DFT results

At the r²SCAN with spin-orbit coupling level, RbBaIrH6 [F-43m, No. 216] shows an energy separation between the valence-band maximum and the split-off band in r2SCAN of 0.585 eV, a r²SCAN spin-splitting energy ΔE at the VBM of 0.000 meV, a Rashba parameter at the VBM (r2SCAN) of 0.00 eV Å, a r2SCAN spin splitting at the conduction band minimum of 6 meV and a r²SCAN conduction-band-edge Rashba constant of 0.13 eV Å.